diamond cubic elemental silicon, Sn–F complex (Sn$_{\mathrm{Si}}$–F$_{\mathrm{i}}$) / DFT (r2SCAN) / binding energy E$_{b}$ (energy released on pairing) for Sn$_{\mathrm{Si}}^{0}$ + F$_{\mathrm{i}}^{+1}$ ⇌ (Sn$_{\mathrm{Si}}$-F$_{\mathrm{i}}$)$^{+1}$: -0.11 eV / binding energy E$_{b}$ (energy released on pairing) for Sn$_{\mathrm{Si}}^{0}$ + F$_{\mathrm{i}}^{-1}$ ⇌ (Sn$_{\mathrm{Si}}$-F$_{\mathrm{i}}$)$^{-1}$: 0.09 eV
monoclinic hafnium(IV) oxide in P2$_{1}$/c, #14, Ba–Li complex (Ba$_{\mathrm{Hf}}$–Li$_{\mathrm{i}}$) / hybrid DFT (HSE06) (remark: the host may rearrange around Ba_Hf–Li_i(+1); the host may rearrange around Ba_Hf(0)) / binding energy E$_{b}$ (energy released on pairing) for Ba$_{\mathrm{Hf}}^{0}$ + Li$_{\mathrm{i}}^{+1}$ ⇌ (Ba$_{\mathrm{Hf}}$-Li$_{\mathrm{i}}$)$^{+1}$: 0.35 eV